Calculated properties

We ran GGA-PBEsol on YMnSi (space group Pnma) and found that its current weighted mean free path at 300 K is 1.7 nm and its size of the currents spin polarisation is 0.0 %.